Q: What does r2SCAN meta-GGA give for orthorhombic Ir2FeMn3 (Amm2, orthorhombic)?
A: The spin-spiral stabilization energy relative to the most stable collinear configuration is 0.0 meV per magnetic atom, the twist rate of the spin spiral is 0 ° per nm and the angle away from parallel or antiparallel alignment for the spiral's nearest rotating spins is 0.00 °.

Task: estimate the r2SCAN meta-GGA result for CaNiGa3 (I4mm) (remark: metallic, and in good metals electrons carry most of the heat).
Answer: Pugh's ductility index (B/G) 2.29, vl 4.67 km s⁻¹, transverse sound velocity 2.45 km s⁻¹, average speed of sound 2.74 km s⁻¹, Debye characteristic temperature 312 K and minimum lattice contribution to the thermal conductivity 0.78 W/mK